formula, symmetry, system, functional, remark, E_sol relative to the pure solute element [eV]
FeB-type TiSi, No. 62, dilute limit of P doping, r2SCAN, it replaces Si; with a chemical potential of -0.59 eV for the replaced atom, -1.12